Calculated properties

Formula  Space group  Method  Calculated Eg (direct) [eV]
LiHfPtGa  F-43m  GW (G0W0 from HSE06)  2.675